Computed values

[r2SCAN shifted to the HSE06 gap] Cu2Sc2Ge4O13 in P21/m: direct-transition absorption onset at α = 1 × 10⁴ cm⁻¹ = 4.44 eV, calculated optical absorption onset relative to Eg = 0.01 eV, direct-transition absorption onset at α = 10 × 10⁴ cm⁻¹ = 4.52 eV, direct absorption coefficient at 589 nm = 0.00 per μm, ideal PCE at 0.5 μm absorber thickness (direct transitions only) = 0.0 %
[r2SCAN shifted to the HSE06 gap] Na2PbHgF8 in P2/m: direct-transition absorption onset at α = 1 × 10⁴ cm⁻¹ = 4.50 eV, calculated optical absorption onset relative to Eg = 0.46 eV, direct-transition absorption onset at α = 10 × 10⁴ cm⁻¹ = 4.90 eV, direct absorption coefficient at 589 nm = 0.00 per μm, ideal PCE at 0.5 μm absorber thickness (direct transitions only) = 0.0 %
[r2SCAN+U+rVV10 shifted to the HSE06 gap] MnGa2Br8 in C2/m: direct-transition absorption onset at α = 1 × 10⁴ cm⁻¹ = 4.26 eV, calculated optical absorption onset relative to Eg = 0.28 eV, direct-transition absorption onset at α = 10 × 10⁴ cm⁻¹ = 5.06 eV, direct absorption coefficient at 589 nm = 0.00 per μm, ideal PCE at 0.5 μm absorber thickness (direct transitions only) = 0.0 %
[r2SCAN+rVV10 shifted to the HSE06 gap] Na3BiCl6 in C2: direct-transition absorption onset at α = 1 × 10⁴ cm⁻¹ = 4.99 eV, calculated optical absorption onset relative to Eg = 0.02 eV, direct-transition absorption onset at α = 10 × 10⁴ cm⁻¹ = 5.14 eV, direct absorption coefficient at 589 nm = 0.00 per μm, ideal PCE at 0.5 μm absorber thickness (direct transitions only) = 0.0 %